r²SCAN gives Y₃Ni₂PtAl₃ (#189) a conventional cell volume (9 atoms) of 168.6 Å³.

r2SCAN+rVV10 predicts that NiIn₂Te₄ (#1) has a unit-cell volume (7 atoms) of 224.3 Å³ and a volume per atom of 32.04 Å³.

MACE-MPA-0 (machine-learned potential) predicts that NiVAs₂ (#31) has a cell volume V (8 atoms) of 119.5 Å³.

rVV10 predicts that NdB4 (P4/mbm) has a unit cell volume of 217.8 Å³ and a number of atoms in the cell of 20.

r2SCAN+U gives Fr₂Pu₂O₇ (#12) a volume of the conventional unit cell (Z = 2) of 438.2 Å³.

r2SCAN+D4 gives (As₄S₆)(AsCl₃)(SCl₄) (#1) a cell volume of 535.4 Å³, a number of formula units Z of 1 and a volume per atom of 28.18 Å³.

PBE+D3(BJ) predicts that LaLiH₂F₂ (#160) has a unit-cell volume (hexagonal axes, 18 atoms) of 215.8 Å³ and a volume per atom of 11.99 Å³.

r²SCAN gives GdSc(BO₃)₂ (#148) a cell volume (hexagonal axes) of 334.5 Å³ and a number of atoms in the cell of 30.

HSE gives SiS2 (Pnnm) a volume of the unit cell of 101.3 Å³, a number of atoms in the cell of 6 and a volume per atom of 16.89 Å³.

r²SCAN gives LaInN2 (R-3m) a unit cell volume (hexagonal axes) of 184.6 Å³ and a number of atoms in the cell of 12.

r²SCAN predicts that BaNi₆Ga₄ (#187) has a unit cell volume (11 atoms) of 160.1 Å³.

r²SCAN gives Bi₄Ti₃O₁₂ (#220) a cell volume V (Z = 4) of 1256 Å³.

MACE-MPA-0 (machine-learned potential) predicts that IrFe₂Ni (#156) has a volume of the conventional unit cell of 102.1 Å³, a number of formula units Z of 2 and a volume per atom of 12.77 Å³.

GGA-PBE predicts that ZrSi3Ge4 (Cm) has a unit cell volume of 303.6 Å³ and a number of atoms in the cell of 16.

r²SCAN predicts that Ba₃Ca(CN₂)N₂ (#62) has a cell volume (36 atoms) of 744.8 Å³.

r²SCAN gives SrBi (#225) a conventional cell volume (8 atoms) of 321.9 Å³.

SevenNet-l3i5 (machine-learned potential) gives FeCo (P-6m2) a unit cell volume of 22.07 Å³ and a number of formula units Z of 1.

HSE predicts that Be₇CdSi₈As₄P₁₂ (#1) has a unit-cell volume of 566.4 Å³, a number of atoms in the cell of 32 and a volume per atom of 17.70 Å³.

r²SCAN gives Cs2SnI6 (Fm-3m) a cell volume of 1660 Å³ and a number of formula units Z of 4.

PET-OMat-S (machine-learned potential) predicts that LuZr₄ (#87) has a unit cell volume (10 atoms) of 241.0 Å³.

HSE06+D3 predicts that ZrPtS₄ (#10) has a conventional cell volume (6 atoms) of 125.6 Å³.

r²SCAN predicts that CaPdF4 (I41/a) has a cell volume (24 atoms) of 312.2 Å³.

DFT-LDA gives cubic ZrO₂ (#225) a unit cell volume of 127.5 Å³ and a number of formula units Z of 4.

GGA-PBEsol predicts that Sc₃ZnC (#63) has a unit cell volume of 349.4 Å³, a number of atoms in the cell of 20 and a volume per atom of 17.47 Å³.

r²SCAN predicts that Sc₂Al₃BN₆ (#146) has a unit cell volume (hexagonal axes) of 384.1 Å³ and a number of formula units Z of 3.

PBEsol+U predicts that HfGeO₄ (#8) has a conventional cell volume (Z = 4) of 308.7 Å³.

r2SCAN+D3(BJ) predicts that HfZrS₂Te₂ (#8) has a unit-cell volume of 325.4 Å³ and a number of formula units Z of 2.

r²SCAN gives In5NAs4 (Imm2) a unit cell volume (20 atoms) of 507.3 Å³.

r²SCAN gives PmCoH₆ (#166) a cell volume V (hexagonal axes, 24 atoms) of 188.4 Å³ and a volume per atom of 7.850 Å³.

r²SCAN gives fcc La (#225) a conventional cell volume (4 atoms) of 147.7 Å³.

SevenNet-0 (machine-learned potential) gives FeTiAs (#189) (remark: doubtful: it relaxed to a cell whose proportions differ from the given one's by over 8%) a unit cell volume of 121.4 Å³ and a number of formula units Z of 3.

PET-OMAD-S+D3(BJ) (machine-learned potential) predicts that Hg₂ZnTe₃ (#44) has a cell volume of 372.3 Å³ and a number of atoms in the cell of 12.